When Mg4La (space group I4/m) is calculated with GGA-PBEsol, the unit-cell volume (10 atoms) is 255.9 Å³ and the volume per atom is 25.59 Å³.

We ran r²SCAN on the Ba-Rh-Sn compound Ba2Rh2Sn (space group Immm, #71) and found that its unit-cell volume is 269.8 Å³, its number of formula units Z is 2 and its volume per atom is 26.98 Å³.

When RbOH·H2O (space group Cmc2_1, #36) is calculated with optB86b-vdW, the cell volume V is 275.0 Å³ and the number of atoms in the cell is 24.

When TiGa (space group P4/mmm) is calculated with r²SCAN, the cell volume V is 101.9 Å³, the number of formula units Z is 3 and the volume per atom is 16.98 Å³.

We ran GGA-PBEsol on RuAg3 (space group Cmmm) and found that its unit-cell volume is 127.0 Å³ and its number of atoms in the cell is 8.

We ran GGA-PBEsol on potassium manganese arsenide (KMnAs) (space group P4/nmm, #129) and found that its unit-cell volume (Z = 2) is 139.5 Å³.

We ran mBEEF on the Zr-Ta-Rh compound ZrTa2Rh9 (space group P-3m1, #164) and found that its conventional cell volume is 172.5 Å³, its number of formula units Z is 1 and its volume per atom is 14.38 Å³.

We ran GGA-PBEsol on PbTiO3 (space group R3m) and found that its cell volume V (hexagonal axes, 15 atoms) is 187.4 Å³.

We ran r²SCAN on lanthanum yttrium scandium oxide (La2Y2Sc2O9) (space group P3m1, #156) and found that its conventional cell volume is 204.9 Å³, its number of atoms in the cell is 15 and its volume per atom is 13.66 Å³.

When YNiZn3 (space group P21/m) is calculated with r²SCAN, the unit cell volume is 167.1 Å³ and the number of formula units Z is 2.

When indium molybdenum oxide (InMoO4) (space group P2_1/c, #14) is calculated with r2SCAN+U, the unit-cell volume (Z = 4) is 288.2 Å³.

We ran r²SCAN on the Ag-Au-Sn compound AgAuSn4 (space group P4/mmm, #123) and found that its unit cell volume (Z = 1) is 152.8 Å³.

We ran r2SCANh on calcium silver nitride (CaAgN) (space group I4/mmm, #139) and found that its cell volume V (Z = 8) is 441.1 Å³.

When B2MgMnO5 (space group P-1, #2) is calculated with r2SCAN+U, the cell volume V is 179.1 Å³, the number of formula units Z is 2 and the volume per atom is 9.950 Å³.

We ran r2SCAN+rVV10 on C10H12AgF4N2NbO3 (space group Cmme, #67) and found that its unit cell volume is 1393 Å³, its number of formula units Z is 4 and its volume per atom is 10.55 Å³.

When rutile O2Sn (space group P4_2/mnm, #136) is calculated with revTPSS, the unit cell volume is 74.89 Å³ and the number of atoms in the cell is 6.

When barium lead chloride (BaPbCl4) (space group P4/mmm, #123) is calculated with r2SCANh, the cell volume V is 183.4 Å³ and the number of atoms in the cell is 6.

We ran TPSS on hcp Rh and found that its cell volume V is 27.73 Å³, its number of atoms in the cell is 2 and its volume per atom is 13.87 Å³.

We ran r²SCAN on zirconium aluminum antimonide (Zr5AlSb3) (space group P6_3/mcm, #193) and found that its unit-cell volume (Z = 2) is 382.1 Å³.

We ran r²SCAN on the Er-Os-Ag compound Er7Os4Ag3 (space group P4/mmm, #123) and found that its volume of the conventional unit cell is 289.1 Å³ and its number of atoms in the cell is 14.

When Pd8Se2Te (space group C2/m, #12) is calculated with r²SCAN, the cell volume is 363.4 Å³, the number of formula units Z is 2 and the volume per atom is 16.52 Å³.

When Mg2ZnAl (space group P63/mmc) is calculated with LDA, the conventional cell volume (8 atoms) is 144.6 Å³.

When CoIrNi2Pt4Si8 (space group Cm, #8) is calculated with PET-OMat-S (machine-learned potential), the unit cell volume is 449.8 Å³ and the number of atoms in the cell is 32.

When the Hf-Mo compound HfMo8 (space group I4/mmm, #139) is calculated with HISS, the unit cell volume is 285.3 Å³ and the number of atoms in the cell is 18.

We ran SevenNet-l3i5 (machine-learned potential) on the Ti-Ru-Ir compound Ti2RuIr (space group Fm-3m, #225) and found that its unit cell volume (16 atoms) is 238.0 Å³.

We ran PBE+D3 on MnSO4 (space group Cmcm) (remark: D3 may have made this false) and found that its unit cell volume (Z = 4) is 290.6 Å³.

We ran r²SCAN on mercury zinc telluride (HgZn3Te4) (space group P3m1, #156) and found that its cell volume (8 atoms) is 241.9 Å³.

When the Sr-Mg-Al compound SrMgAl4 (space group F-43m, #216) is calculated with LDA, the volume of the conventional unit cell is 491.5 Å³ and the number of atoms in the cell is 24.

When lead iodide (PbI2) (space group C2/m, #12) is calculated with GGA-PBE, the unit cell volume is 1756 Å³ and the number of formula units Z is 12.

When cobalt platinum nickel silicide (CoPtNi2Si4) (space group Pm, #6) is calculated with PET-OMat-S (machine-learned potential), the cell volume V (Z = 2) is 205.9 Å³ and the volume per atom is 12.87 Å³.

We ran GGA-PBE on In6PSb5 (space group P-3m1, #164) and found that its unit-cell volume (Z = 1) is 332.3 Å³.

When Fe3CuPtNi7 (space group Pmmm) is calculated with GGA-PBEsol, the cell volume is 133.9 Å³ and the number of atoms in the cell is 12.